AuSc5Se4 (I4/m) by DFT-HSE06 -> computed Eg (with SOC) 0.00 eV
Bi2(SO4)3 (No. 15) by r2SCAN+rVV10 -> density 4.96 g/cm3, energy relative to competing phases -34 meV atom⁻¹, E_coh 4.37 eV per atom; vs measured: Bi2(SO4)3 (phase not stated): density 5.08 g/cm³
Sc4GeAs2Se (No. 10), (111) face, outermost layer Sc4GeAs2Se, subsurface Sc4GeAs2Se by DFT-r2SCAN -> shift of the outer Sc atoms toward the vacuum, relative to the slab midplane -0.11 Å, shift of the outer Se atoms toward the vacuum, relative to the slab midplane 0.07 Å, shift of the outer As atoms toward the vacuum, relative to the slab midplane 0.10 Å, shift of the outer Ge atoms toward the vacuum, relative to the slab midplane 0.12 Å
glassy lanthanum-oxygen (40 at.% La and 60 at.% O), substitutional Tl impurity at the La site, mean of the individual site values by DFT-HSE06 (remark: this method missed its lab check; a learned potential made the glass) -> vertical transition level (+1 → 0) relative to the valence band maximum 2.32 eV, EC − Et, vertical transition +1 → 0 2.43 eV, vertical transition level (0 → -1) relative to the valence band maximum 4.26 eV, EC − Et, vertical transition 0 → -1 0.50 eV, vertical transition level (-1 → 0) relative to the valence band maximum 0.89 eV, EC − Et, vertical transition -1 → 0 3.87 eV
Sr(PF6)F (P-1) by DFT-r2SCAN -> ΔE_hull 0.0 meV atom⁻¹, E_coh 4.59 eV per atom, density 3.56 g/cm3
orthorhombic VIr by DFT (LDA) -> net magnetization 0.00 μ_B/atom
glassy hafnium-silicon-oxygen (16.7 at.% Hf, 16.7 at.% Si and 66.7 at.% O), substitutional Ti impurity at the Si site by DFT-HSE06 (remark: this method missed its lab check; a learned potential made the glass; often inside a band) -> spread (1σ) across sites of the vertical defect level above Ev for charge 0 to -1 0.33 eV
NiAg3In2 (P-3m1) by DFT-PBEsol -> ΔEf -0.01 eV per atom
Hf2AuZn2 (P4/mbm) by DFT-r2SCAN -> EFG Vzz (Hf) -21.5 ×10²¹ V/m², ηQ(Hf) 0.18, absolute value of the nuclear quadrupole coupling constant of hafnium 1748 MHz, highest Hf NQR frequency 373 MHz, EFG Vzz (Zn) -2.26 ×10²¹ V/m², ηQ(Zn) 0.60
CsMg3CdBi3 (No. 25) by WC (remark: doubtful: it includes the strain energy of another functional's geometry) -> ΔEf -0.33 eV per atom
PbBi2F8 (No. 12) by DFT-r2SCAN -> electron occupation of the 6p subshell per bismuth atom 0.9, band center ε_6p − E_VBM of occupied Bi states -4.15 eV, electron occupation of the 2p subshell per fluorine atom 5.6, band center ε_2p − E_VBM of occupied F states -2.76 eV
Rb4Ac3PuS8 (R-3m) by r2SCAN+rVV10 -> net magnetization 0.31 μ_B/atom
L21 Cu2TiAl by DFT-r2SCAN -> G 67.0 GPa, tensile modulus 175 GPa, transverse contraction ratio 0.31, density 6.27 g/cm3, hydrostatic bulk modulus 150 GPa, A^U 2.2
CuAlSi2P4 (No. 82) by DFT-r2SCAN -> density 3.04 g/cm3, energy relative to competing phases -9 meV atom⁻¹, E_coh 4.20 eV per atom
ordered Hg0.5Cd0.5Cl (No. 166) by r2SCAN+rVV10 -> ΔEf -0.96 eV per atom
NbMoS2Se2 (No. 12), 2D sheet, N = 2 layers by vdW-DF-cx -> N(E) within ~0.2 eV of EF 0.559 states/eV per atom
Ba2Pt5B4 (C2/m) by DFT-r2SCAN -> EFG Vzz (Ba) -6.92 ×10²¹ V/m², ηQ(Ba) 0.56, absolute value of the nuclear quadrupole coupling constant of barium 39.5 MHz, highest Ba NQR frequency 20.7 MHz
Pt8InAl2 (No. 12) by DFT-r2SCAN -> electron occupation of the 3p subshell per aluminum atom 2.1, centroid of the occupied Al 3p PDOS (EF = 0) -4.95 eV
CsTiPo2 (C2/c) by r2SCAN+rVV10 -> ΔEf -0.83 eV per atom
MgP2O6 (No. 15), substitutional Zn impurity at the Mg site, 4c site at fractional coordinates (0.25, 0.25, 0), growth optimized for forming this defect by r2SCAN with HSE06 band edges -> formation energy in the 0 charge state with the Fermi level at the valence band maximum 0.10 eV, formation energy in the -1 charge state with the Fermi level at the valence band maximum 8.47 eV, formation energy in the -2 charge state with the Fermi level at the valence band maximum 15.88 eV
KSrBiCl6 (No. 163) by r2SCAN+rVV10 -> energy offset between the first and second valence bands 0.00 eV
Mg7FeSi4O16 (No. 2) by r2SCAN+U -> density 3.38 g/cm3, energy relative to competing phases 1 meV atom⁻¹
Pd2Tl3 (No. 164), (10-10) in-plane biaxial strain of -1.6% by PET-OMat-S (machine-learned potential) -> lowest optical phonon frequency at Γ (imaginary shown as negative) 44.37 1/cm
(NH4)2TiF6 (No. 164) by r2SCAN+rVV10 -> density of states effective mass for electrons 26 m0, effective DOS Nc (T = 300 K) 3.3e+21 cm^-3, energy distance from the lowest conduction band to the next 0.00 eV, effective mass of holes 14 m0, mdh* 23 m0, effective valence band density of states (300 K) 2.8e+21 cm^-3